We ran r2SCAN on CaAu2 (space group P63/mmc) and found that its C11 is 116 GPa, its C12 is 107 GPa, its C13 is 43.5 GPa, its C33 is 66.2 GPa and its C44 is 22.4 GPa.